Computed values

Sr2In3Sn2 (No. 12) | r2SCAN meta-GGA | energy above hull: 97 meV/atom | cohesive energy: 2.92 eV/atom | states at Fermi level: 0.48 per eV per atom | unenhanced Sommerfeld coefficient: 7.84 mJ/(mol K²) | density: 5.91 g/cm³ | formation energy with spin-orbit coupling: -0.455 eV/atom
Rh6GeB3 (No. 11) | r2SCAN meta-GGA | energy above hull: 47 meV/atom | cohesive energy: 5.88 eV/atom | states at Fermi level: 0.61 per eV per atom | unenhanced Sommerfeld coefficient: 14.5 mJ/(mol K²) | density: 9.85 g/cm³
Zr5Si4 (P41212) | r2SCAN meta-GGA | energy above hull: 0.0 meV/atom | cohesive energy: 6.19 eV/atom | states at Fermi level: 0.52 per eV per atom | unenhanced Sommerfeld coefficient: 10.98 mJ/(mol K²) | density: 5.67 g/cm³; vs expt.: density 5.682 g/cm³ (X-ray)
CrMnCoSi (F-43m) | r2SCAN meta-GGA | energy above hull: 13 meV/atom | cohesive energy: 4.37 eV/atom | states at Fermi level: 0.31 per eV per atom | unenhanced Sommerfeld coefficient: 2.88 mJ/(mol K²) | density: 6.88 g/cm³
Ti4PtZn3 (No. 51) | r2SCAN meta-GGA | energy above hull: 55 meV/atom | cohesive energy: 4.04 eV/atom | states at Fermi level: 0.61 per eV per atom | unenhanced Sommerfeld coefficient: 11.44 mJ/(mol K²) | density: 7.86 g/cm³ | formation energy with spin-orbit coupling: -0.435 eV/atom
HfZnIn (No. 187) | r2SCAN meta-GGA | energy above hull: 70 meV/atom | cohesive energy: 3.61 eV/atom | states at Fermi level: 0.32 per eV per atom | unenhanced Sommerfeld coefficient: 2.22 mJ/(mol K²) | density: 10.43 g/cm³ | formation energy with spin-orbit coupling: -0.202 eV/atom
Sc3Ni2Si3 (Cmcm) | r2SCAN meta-GGA | energy above hull: 0.0 meV/atom | cohesive energy: 5.33 eV/atom | states at Fermi level: 0.31 per eV per atom | unenhanced Sommerfeld coefficient: 5.92 mJ/(mol K²) | density: 4.47 g/cm³
MoFeP (No. 11) | r2SCAN meta-GGA | energy above hull: 41 meV/atom | states at Fermi level: 0.53 per eV per atom | unenhanced Sommerfeld coefficient: 3.78 mJ/(mol K²) | density: 8.38 g/cm³
TiNbCu (No. 129) | r2SCAN meta-GGA | energy above hull: 21 meV/atom | cohesive energy: 5.08 eV/atom | states at Fermi level: 0.88 per eV per atom | unenhanced Sommerfeld coefficient: 6.24 mJ/(mol K²) | density: 7.33 g/cm³
Ba6Pt3Sb (P21/m) | r2SCAN meta-GGA | energy above hull: 36 meV/atom | cohesive energy: 4.07 eV/atom | states at Fermi level: 0.50 per eV per atom | unenhanced Sommerfeld coefficient: 11.8 mJ/(mol K²) | density: 6.59 g/cm³ | formation energy with spin-orbit coupling: -0.840 eV/atom
Pd5Te6 (No. 12) | r2SCAN meta-GGA | energy above hull: 76 meV/atom | cohesive energy: 3.39 eV/atom | states at Fermi level: 0.62 per eV per atom | unenhanced Sommerfeld coefficient: 16.1 mJ/(mol K²) | density: 8.23 g/cm³ | formation energy with spin-orbit coupling: -0.282 eV/atom
LaAu6Si2 (No. 123) | r2SCAN meta-GGA | energy above hull: 13 meV/atom | cohesive energy: 4.16 eV/atom | states at Fermi level: 0.38 per eV per atom | unenhanced Sommerfeld coefficient: 8.10 mJ/(mol K²) | density: 13.53 g/cm³ | formation energy with spin-orbit coupling: -0.408 eV/atom
HfRh5 (Cmmm) | r2SCAN meta-GGA | energy above hull: 32 meV/atom | cohesive energy: 6.08 eV/atom | states at Fermi level: 1.17 per eV per atom | unenhanced Sommerfeld coefficient: 16.62 mJ/(mol K²) | density: 13.1 g/cm³ | formation energy with spin-orbit coupling: -0.489 eV/atom
La2Ir4CuP3 (No. 115) | r2SCAN meta-GGA | energy above hull: 49 meV/atom | cohesive energy: 6.01 eV/atom | states at Fermi level: 0.31 per eV per atom | unenhanced Sommerfeld coefficient: 7.3 mJ/(mol K²) | density: 11.77 g/cm³ | formation energy with spin-orbit coupling: -0.958 eV/atom
Ac2AgAu3 (Pmm2) | r2SCAN meta-GGA | energy above hull: 0.0 meV/atom | cohesive energy: 4.15 eV/atom | states at Fermi level: 0.55 per eV per atom | unenhanced Sommerfeld coefficient: 7.86 mJ/(mol K²) | density: 12.03 g/cm³ | formation energy with spin-orbit coupling: -0.795 eV/atom
Ni3PdGe4 (Pm) | r2SCAN meta-GGA | energy above hull: 19 meV/atom | cohesive energy: 4.48 eV/atom | states at Fermi level: 0.30 per eV per atom | unenhanced Sommerfeld coefficient: 5.60 mJ/(mol K²) | density: 8.48 g/cm³